Formula & Symmetry & Theory & Remark & Energy relative to the P-4m2 order with 33% unlike pairs [meV/atom] \\
\hline
Hg2SeTe & I-42m & DFT-LDA & doubtful: it includes the strain energy of another functional's geometry & -1.187 \\